DFT results

crystal  symmetry  case  method  remark  result
K4Cu4SeS3  Imm2  +2.4% biaxial strain in the (010) plane, other dimensions held  PET-OMAD-S+D3(BJ) (machine-learned potential)  without LO-TO splitting  highest phonon wavenumber at q = 0 (without LO–TO splitting) 298 cm^-1
orthorhombic Ti2VMo3  Cmmm  -  r²SCAN  -  unscreened free-carrier plasma energy ħω_p 6.09 eV; lowest of the three principal unscreened plasma energies 5.63 eV; lowest plasmon energy 10.98 eV; plasmonic quality factor −ε_1/ε_2 at 633 nm 0.03; opaque-surface solar absorptance α_sol 32 %; T_lum (film thickness 10 nm) 18 %
HfTaGe  Ima2  -  GGA-PBEsol  -  V/N 17.5 Å³ per atom
orthorhombic La4AsP2N  Cmcm  -  r²SCAN+rVV10  -  bulk modulus 67 GPa